First-principles data

formula  symmetry  functional  remark  result
InAl5As3Sb3  P3m1  hybrid DFT (HSE06)  -  cell volume 323.7 Å³; number of formula units Z 1
Ba2NdSbO6  R-3  DFT (r2SCAN)  -  cell volume (hexagonal axes) 474.9 Å³; number of atoms in the cell 30
Ti3ZnN  Cmcm  DFT (r2SCAN)  -  cell volume (Z = 4) 270.2 Å³
HgNi2Se3  P-3m1  DFT (r2SCAN)  -  cell volume 229.4 Å³; number of formula units Z 2
SrPbZrVO6  F-43m  DFT (r2SCAN)  -  cell volume 513.3 Å³; number of formula units Z 4; volume per atom 12.83 Å³
Ga5PAs4  I-4m2  SevenNet-l3i5 (machine-learned potential)  -  cell volume 461.7 Å³; number of formula units Z 2; volume per atom 23.09 Å³
1T-vanadium(II) chloride  -  RPBE  it relaxed far from the starting structure  cell volume 83.34 Å³; number of atoms in the cell 3; volume per atom 27.78 Å³
KCu3Cd(CN)6  P312  DFT (r2SCAN)  -  cell volume (Z = 1) 317.6 Å³; volume per atom 18.68 Å³
rock salt hafnium carbide  Fm-3m  optB88-vdW  -  cell volume 98.79 Å³; number of formula units Z 4; volume per atom 12.35 Å³
NaAlGe3O8  R-3m  hybrid DFT (HSE06)  -  cell volume (hexagonal axes, Z = 3) 407.9 Å³
Zr2CrWTa4C8  P-1  DFT (r2SCAN)  -  cell volume (16 atoms) 180.3 Å³
Hf4Ir2In5  Pbam  DFT (r2SCAN)  -  cell volume (Z = 2) 454.5 Å³
SmRhP  I41md  DFT (r2SCAN)  -  cell volume 230.5 Å³; number of formula units Z 4; volume per atom 19.21 Å³
AgInTe2 (silver indium telluride)  I-42d  MS-PBEl  -  cell volume 544.2 Å³; number of atoms in the cell 16
FeSnF4  Cmmm  SevenNet-0 (machine-learned potential)  -  cell volume 187.8 Å³; number of formula units Z 2
Zr8Ir5RhNi2  Cm  DFT-PBEsol  -  cell volume 561.4 Å³; number of atoms in the cell 32